r2SCAN gives tetragonal In5Sn4Bi in No. 123 a unit cell volume (10 atoms) of 273.0 Å³.

PBEsol predicts that rhombohedral IrCoSi4 in No. 166 has a unit cell volume (hexagonal axes) of 249.1 Å³ and a number of atoms in the cell of 18.

HSE06 predicts that rhombohedral MgZnSn2O6 in No. 146 has a unit cell volume (hexagonal axes) of 340.2 Å³ and a number of formula units Z of 3.

vdW-DF-cx predicts that hexagonal FeGe in No. 191 has a unit cell volume of 83.40 Å³, a number of atoms in the cell of 6 and a volume per atom of 13.90 Å³.

PBE gives orthorhombic V2AuAl4 in No. 63 a unit cell volume of 427.8 Å³ and a number of formula units Z of 4.

r2SCAN predicts that cubic Ba2CrRuO6 in No. 225 has a unit cell volume (Z = 4) of 502.0 Å³.

r2SCAN gives monoclinic CaCd2TeO6 in No. 7 a unit cell volume (Z = 2) of 253.4 Å³.

r2SCAN+U predicts that KGdCuO3 in C2/m has a unit cell volume of 345.6 Å³ and a number of atoms in the cell of 24.